Computed values

Compound; Space group; Theory; Result
tetragonal CuPd3La2As4; No. 115; r²SCAN; "mean Bader basin volume V_Bader of La 21.8 Å3; mean Bader basin volume V_Bader of Pd 18.8 Å3; mean Bader basin volume V_Bader of Cu 14.4 Å3; mean Bader basin volume V_Bader of As 20.1 Å3"
K2NpCl7; C2/c; r2SCAN+U; "mean Bader basin volume V_Bader of K 21.9 Å3; mean Bader basin volume V_Bader of Np 17.1 Å3; mean Bader basin volume V_Bader of Cl 32.4 Å3"
rhombohedral SnTi2P; No. 160; r²SCAN; "mean Bader basin volume V_Bader of Ti 11.3 Å3; mean Bader basin volume V_Bader of Sn 28.2 Å3; mean Bader basin volume V_Bader of P 21.1 Å3"
tetragonal TmB2C2; No. 127; r²SCAN; "mean Bader basin volume V_Bader of Tm 13.2 Å3; mean Bader basin volume V_Bader of B 3.5 Å3; mean Bader basin volume V_Bader of C 14.4 Å3"
monoclinic LaSCl; No. 14; r2SCAN+rVV10; "mean Bader basin volume V_Bader of La 21.1 Å3; mean Bader basin volume V_Bader of S 31.7 Å3; mean Bader basin volume V_Bader of Cl 32.3 Å3"
tetragonal CdCoY2C; No. 123; r²SCAN; "mean Bader basin volume V_Bader of Y 16.0 Å3; mean Bader basin volume V_Bader of Co 17.9 Å3; mean Bader basin volume V_Bader of Cd 30.6 Å3; mean Bader basin volume V_Bader of C 14.5 Å3"
orthorhombic V3CP; No. 63; r²SCAN; "mean Bader basin volume V_Bader of V 9.4 Å3; mean Bader basin volume V_Bader of C 10.7 Å3; mean Bader basin volume V_Bader of P 17.0 Å3"
tetragonal AlNaSe2; No. 140; r²SCAN; "mean Bader basin volume V_Bader of Na 10.3 Å3; mean Bader basin volume V_Bader of Al 6.1 Å3; mean Bader basin volume V_Bader of Se 38.0 Å3"